- HfCo6Zn5 in Cmmm: DFT-r2SCAN total spin moment per formula unit 0.00 μB
- Sc4AsTe3 in I4/mmm: r2SCAN+rVV10 total spin moment per formula unit 0.00 μB
- Cr2MnFeAl2 in P4mm: DFT-r2SCAN total spin moment per formula unit 0.00 μB
- Pd2NiGa in P4/mmm: DFT-HSE06 (remark: another spin order may be lower) total spin moment per formula unit 1.10 μB
- Mn2Pt3 in I4/mmm: DFT-PBE total spin moment per formula unit 0.00 μB
- Ti2Rh6B in Fm-3m: DFT-r2SCAN total spin moment per formula unit 0.00 μB
- LiBaMnO3 in Cmcm: r2SCAN+U total spin moment per formula unit 0.00 μB
- Nb2WVO8 in Cmmm: DFT-HSE06 (remark: not the ground state) total spin moment per formula unit 1.00 μB